{"formula": "BiMoO3", "sg": "P21/c", "xc": "r²SCAN+rVV10", "remark": "the magnetic order is undecided", "magnetic moment [μB per atom]": 0.0}
{"formula": "B2GdRu3", "sg": "P6/mmm", "xc": "r²SCAN", "magnetic moment [μB per atom]": 1.1}